DFT results

## Ba8La15ScO32 (R-3m)
hybrid DFT (HSE06) results
unit cell volume (hexagonal axes, Z = 3): 3370 Å³

## Ca2NiSi (R3m)
r2SCAN+rVV10 results
unit cell volume (hexagonal axes, Z = 3): 312.4 Å³

## Ba2Mg4Zn3Al (P-4m2)
DFT (r2SCAN) results
unit cell volume (Z = 1): 266.6 Å³

## Al3SbAs2 (Imm2)
PET-OMAD-S (machine-learned potential) results
unit cell volume: 297.7 Å³
number of formula units Z: 2

## Li2BiAsF12 (P-1)
DFT (PBE) results
unit cell volume: 227.9 Å³
number of atoms in the cell: 16

## Sr5Ru3 (P321)
DFT (r2SCAN) results
unit cell volume: 3205 Å³
number of formula units Z: 9

## Li4MgTeO6 (C2)
DFT (r2SCAN) results
unit cell volume (24 atoms): 220.8 Å³
volume per atom: 9.200 Å³

## KSmIn2Br6 (R3)
r2SCAN+rVV10 results
unit cell volume (hexagonal axes): 1095 Å³
number of formula units Z: 3

## TlAgTe2 (I-4m2)
hybrid DFT (HSE06) results
unit cell volume (8 atoms): 231.8 Å³

## MgTi5 (P-6m2)
EAM (force field) results
unit cell volume (Z = 1): 111.4 Å³

## MoSnS4 (P-4m2)
MACE-MPA-0 (machine-learned potential) results
remark: doubtful
unit cell volume: 117.5 Å³
number of atoms in the cell: 6

## CsNb3Te6 (P-1)
DFT (r2SCAN) results
unit cell volume: 719.6 Å³
number of atoms in the cell: 20